Computed values

MACE-MPA-0 (machine-learned potential) predicts that La2PdO2 [I4/mmm] has a cell volume V (Z = 2) of 206.5 Å³.

B3LYP predicts that wolframite InTaO4 [P2/c] has a cell volume V of 148.7 Å³, a number of formula units Z of 2 and a volume per atom of 12.39 Å³.

r²SCAN+rVV10 gives Rb(HNO3)3(NO3) [R3] a cell volume V (hexagonal axes, 60 atoms) of 777.0 Å³.

rVV10 gives As2 Br3 Fe2 N3 [P1] a cell volume V (10 atoms) of 221.6 Å³.

HISS predicts that Ba1 F1 Ni1 P1 [P4/nmm] has a cell volume V (8 atoms) of 151.1 Å³.

r²SCAN predicts that Cs2ZrCl6 [Fm-3m] has a cell volume V (Z = 4) of 1161 Å³.

r²SCAN predicts that Ir1 Mn1 Si2 Zr2 [Pmn2$_{1}$] has a cell volume V (12 atoms) of 193.0 Å³ and a volume per atom of 16.08 Å³.

MACE-MPA-0 (machine-learned potential) predicts that Ba2 Hf1 O6 Ti1 [Fm-3m] has a cell volume V (40 atoms) of 558.4 Å³.

GGA-PBEsol gives CdHgS2 [Pmc21] a cell volume V of 200.2 Å³, a number of formula units Z of 2 and a volume per atom of 25.03 Å³.

EAM (force field) gives FePt2Ni6 [C2/m] a cell volume V of 207.6 Å³ and a number of atoms in the cell of 18.

HSE gives Cr1 Ru3 [Pmmn] a cell volume V of 102.1 Å³, a number of formula units Z of 2 and a volume per atom of 12.76 Å³.

r²SCAN predicts that La2CuGa3 [Pmm2] has a cell volume V (6 atoms) of 140.5 Å³.

SevenNet-l3i5 (machine-learned potential) gives C1 N1 Nb1 Ta1 [C2] a cell volume V of 358.8 Å³, a number of formula units Z of 8 and a volume per atom of 11.21 Å³.

PET-OMat-S (machine-learned potential) predicts that Au1 Pt2 Sn4 [R-3m] has a cell volume V (hexagonal axes, Z = 3) of 479.9 Å³.

PET-OMAD-S (machine-learned potential) gives RhPtPb4 [Cmme] a cell volume V of 537.9 Å³ and a number of formula units Z of 4.

r²SCAN predicts that Pt3Ag5 [R-3m] has a cell volume V (hexagonal axes, 24 atoms) of 391.0 Å³.

GGA-PBE gives Ni1 Si4 Ti1 Zr2 [Pm] a cell volume V (Z = 1) of 125.1 Å³.

r²SCAN+rVV10 predicts that K2Ba4Zn5Sn29 [R3] has a cell volume V (hexagonal axes, Z = 3) of 3871 Å³.

rVV10 predicts that B1 Fe1 [P-6m2] has a cell volume V of 16.58 Å³ and a number of formula units Z of 1.

GGA-PBEsol gives Ti2CuAl [P4/mmm] a cell volume V of 58.56 Å³ and a number of atoms in the cell of 4.

rSCAN predicts that Br2 Cl1 K1 [R-3m] has a cell volume V (hexagonal axes) of 544.1 Å³ and a number of atoms in the cell of 12.

r²SCAN predicts that Au1 Ca2 Ge2 [C2/m] has a cell volume V of 453.5 Å³ and a number of atoms in the cell of 20.

r²SCAN predicts that Ca3 Pt1 Sr1 [C2] has a cell volume V (20 atoms) of 730.8 Å³.

GGA-PBEsol predicts that Cd1 Ga4 O8 Zn1 [F-43m] has a cell volume V (56 atoms) of 614.8 Å³ and a volume per atom of 10.98 Å³.